C5FeTe5 (C2/c) by r2SCAN+rVV10 => theoretical E_g 0.67 eV
MoRh4Zn3 (P4/mmm) by r²SCAN => optical absorption per unit volume of a small spherical particle in water between 400 and 700 nm 7.9 μm²/μm³, optical absorption per unit volume of a small spherical particle in water between 700 and 1350 nm 3.3 μm²/μm³